Calculated properties

BaMgIn3 in #119, under 3 GPa pressure by r2SCAN+D4 -> electronic density of states near the Fermi level (within about 0.2 eV) 0.292 states/eV per atom
ScHfAu4 in #123 by SOGGA -> electronic density of states near the Fermi level (within about 0.2 eV) 0.264 states/eV per atom